Calculated properties

According to AM05, rhombohedral CdZrN2 (cadmium zirconium nitride) (space group R-3m, #166) has a lowest optical phonon at the zone centre (negative if imaginary) of 71.44 cm⁻¹.
According to r2SCAN, MnFe3Al4 (space group P4/mmm) has a log moment slope with log volume of 0.93 and a hydrostatic bulk modulus of 129 GPa.